crystal & space group & case & theory & remark & result \\
\hline
Zr2Rh/Si(100) contact & - & - & r2SCAN with HSE06 band edges & this method failed its lab check & Schottky barrier to the conduction band 0.33 eV; Schottky barrier to the valence band 0.79 eV \\
Gd3CI3 & P21/m & - & r2SCAN+rVV10 & - & C11 69.3 GPa; C12 26.7 GPa; C13 17.0 GPa; C22 96.9 GPa; C23 9.7 GPa; C33 60.2 GPa \\
Ba4Au9Al13 & P-6m2 & - & r2SCAN & - & Re(ε) at 633 nm -8.1; imaginary part of the dielectric constant at a wavelength of 633 nm 14 \\
CaBi(BO3)2 & R-3 & at 600 K & r2SCAN & - & κ_ph ∥ a 2.2 W/m·K; phonon thermal conductivity along b 2.2 W/m·K; lattice thermal conductivity κ_l in the c direction 1.5 W/m·K \\
ZnO & P63mc & - & r2SCAN & - & powder SHG coefficient 12.2 pm/V; d_max for E(2ω) ∥ E(ω) 24.0 pm/V; nonlinear optical Miller delta δ_M 0.299 pm/V \\
LiZnPSe4 & I-4 & - & HSE06 & - & computed E_gap 2.6 eV \\
cubic CrN(100) on a TiO2(100) (P42/mnm) substrate & - & - & r2SCAN+rVV10 with HSE06 band edges & - & VBM of CrN relative to TiO2 2.00 eV; CBM of CrN relative to TiO2 0.25 eV \\
Ca2Co & I4/mmm & - & r2SCAN & - & plasma frequency 1.28 eV; r.m.s. Fermi speed 1.65 ×10⁵ m/s; resistivity–mean free path product (ρλ) 68.6 ×10⁻¹⁶ Ω m²; lowest free-carrier plasma energy 1.02 eV; plasma frequency along the direction where it is highest 1.40 eV; resistivity–mean free path product along the best axis 53.8 ×10⁻¹⁶ Ω m² \\
C30H8F10N4 & P-1 & - & r2SCAN+rVV10 & - & effective mass of electrons at an angle of 4° to the normal of the (100) plane 2.0 m_0; electron effective mass along the b axis 5.1 m_0 \\
FrOsF6 & R-3m & +2% biaxial strain in the (10-10) plane & r2SCANh & - & computed E_gap 3.3 eV \\
SrZn2Ge2 & P4/nmm & - & r2SCAN & - & interband imaginary permittivity ε″ at 3 eV 20; interband imaginary permittivity ε″ at 5 eV 7.1 \\
Ca2CoReO6 & P21/c & - & r2SCAN+U & - & absolute value of the nuclear quadrupole coupling constant of cobalt 95.7 MHz; maximum cobalt nuclear quadrupole resonance (NQR) frequency 19.3 MHz; V_zz at the Re nucleus 15.5 ×10²¹ V/m²; EFG asymmetry parameter η at the Re site 0.16; absolute value of the nuclear quadrupole coupling constant of rhenium 726 MHz; maximum rhenium nuclear quadrupole resonance (NQR) frequency 217 MHz \\
Ge6Si3C & R3m & - & PBEsol & - & formation energy per atom 0.3 eV atom⁻¹ \\
Nb4InB2P & P-6m2 & - & r2SCAN & - & free-carrier plasma energy without interband screening 2.12 eV; smallest principal Drude plasma energy ħω_p 2.03 eV; lowest volume plasmon energy E_p 19.45 eV; solar absorptance at zero transmittance 48 %; T_vis of a 10 nm film 22 %; width of the energy range where the principal components of Re ε differ in sign 0.00 eV \\
AgCoPaO4 & Imma & Ag vacancy hopping, ion charge: 1, path: the easiest & r2SCAN+U on a learned potential's paths & - & migration barrier 0.39 eV \\
C14H11GdN2O11 & P-1 & - & r2SCAN+rVV10 & - & average gadolinium spin moment with its induced spin polarisation included 7 μ_B \\